Crystal; Symmetry; Functional; Unit cell volume (Z = 1) [Å³]
Ir8As23Se; Pm; DFT-r2SCAN; 620.8